First-principles data

PdGe on β-Ga2O3(001) | r2SCAN meta-GGA | interface energy per unit area: 1.47 J/m2
Ni2Si/6H-SiC(000-1) | r2SCAN meta-GGA | interface energy per unit area: 1.85 J/m2
Ti3Ir on Si(111) | r2SCAN meta-GGA | interface energy per unit area: -0.11 J/m2
TiAl/AlN(0001) | r2SCAN meta-GGA | interface energy per unit area: 1.96 J/m2
TiB2/ZnTe(110) | r2SCAN meta-GGA | interface energy per unit area: 2.20 J/m2
LaSi/Si(001), with segregated Ca | r2SCAN meta-GGA | interface energy per unit area: 0.38 J/m2
Ta/GaN(10-10) | r2SCAN meta-GGA | interface energy per unit area: 0.26 J/m2
LaSi/Si(001), with segregated Pt | r2SCAN meta-GGA | interface energy per unit area: 0.16 J/m2
Au3Zn/ZnO(0001) | r2SCAN meta-GGA | interface energy per unit area: 1.07 J/m2
TaNi2 on diamond(001) | r2SCAN meta-GGA | interface energy per unit area: 3.87 J/m2
Mo/AlGaN2(000-1) | r2SCAN meta-GGA | interface energy per unit area: 2.01 J/m2
Zr5Pb3/α-Ga2O3(0001) | r2SCAN meta-GGA | interface energy per unit area: -3.47 J/m2
HfB2 on ZnSe(001) | r2SCAN meta-GGA | interface energy per unit area: 1.00 J/m2
PdSi/Si(001), with segregated Sb | r2SCAN meta-GGA | interface energy per unit area: 1.00 J/m2
ZrCr2/AlN(0001) | r2SCAN meta-GGA | interface energy per unit area: 2.34 J/m2
ScRu on Ga2AsP(110) | r2SCAN meta-GGA | interface energy per unit area: -0.52 J/m2
Pd/AlAs(110) | r2SCAN meta-GGA | interface energy per unit area: -1.80 J/m2
Al/ZnO(10-10) | r2SCAN meta-GGA | interface energy per unit area: -4.56 J/m2
Sb on BAs(001) | r2SCAN meta-GGA | interface energy per unit area: 0.77 J/m2
TiGe2/AlN(10-10) | r2SCAN meta-GGA | interface energy per unit area: 1.40 J/m2
AuCu3/Si(110) | r2SCAN meta-GGA | interface energy per unit area: 0.83 J/m2
Ti5Sn3/Ge(111) | r2SCAN meta-GGA | interface energy per unit area: 0.28 J/m2
V3Rh/Cd2SeTe(001) | r2SCAN meta-GGA | interface energy per unit area: 1.18 J/m2
Au/ZnS(110) | r2SCAN meta-GGA | interface energy per unit area: 1.05 J/m2